| Compound | Space group | Method | Remark | Result |
|---|---|---|---|---|
| SrCa2Cu2 | P4/mbm | r²SCAN | - | worst-axis ρ_0λ 22.7 ×10⁻¹⁶ Ω m² |
| Hf3Sn | I4/mmm | r²SCAN | - | wavelength of the dip in reflectivity 550 nm; dip reflectivity R_dip 47 % |
| HfZrTi | P-6m2 | r²SCAN | - | imaginary part of the dielectric constant due to interband transitions at 3 eV 17; imaginary part of the dielectric constant due to interband transitions at 5 eV 7.4 |
| Mg2BeZnSe4 | I-42m | GGA-PBEsol | - | average electron effective mass 0.17 m0 |
| VAsP | C2/m | r²SCAN | - | n(V 3d) per atom summed over filled states 4.0; occupied V 3d band center relative to the Fermi level -2.09 eV; n(As 4s) per atom summed over filled states 1.7; occupied As 4s band center relative to the Fermi level -11.12 eV; n(As 4p) per atom summed over filled states 3.5; occupied As 4p band center relative to the Fermi level -3.68 eV |
| NaCa2LaS4 | P2/m | r²SCAN | - | mean Bader charge on sodium atoms 0.86 e; mean Bader charge on calcium atoms 1.52 e; mean Bader charge on lanthanum atoms 1.92 e; mean Bader charge on sulfur atoms -1.46 e |
| Na3AgAu2C6 | C2/m | GGA-PBEsol | doubtful | low-frequency dielectric constant 7 |
| molybdenum sesquisulfide | P21/m | r²SCAN | - | pressure coefficient of the highest-frequency mode 1.9 cm-1/GPa; Grüneisen parameter γ_i of the highest-wavenumber mode 0.43; lowest mode gamma of vibrations at 50 cm-1 or higher 0.32; K 105 GPa |
| La2Al2Si | Cmcm | r²SCAN | - | shortest Al–Si bond length 2.51 Å; smallest aluminum–aluminum separation d_min 2.59 Å; shortest La–Si bond length 3.21 Å; shortest La–Al bond length 3.26 Å |
| Ge2Te3 | P-31m | r2SCAN+rVV10 | - | crystal density 5.95 g/cm^3; signed distance to the hull of all other phases (positive above) 19 meV per atom; cohesive energy 3.16 eV per atom; density of states at the Fermi level 0.39 per eV per atom |
| Hg1201 | P4/mmm | r²SCAN | - | unsigned on-site spin magnetic moment (Cu, w/ SOC) 0.48 Bohr magnetons |
| HgSb2F12 | P-1 | r2SCAN+rVV10 | - | convex hull distance ΔE_hull 0.0 meV per atom; cohesive energy 3.47 eV per atom; crystal density 5.32 g/cm^3; formation energy per atom including spin-orbit coupling -2.325 eV per atom |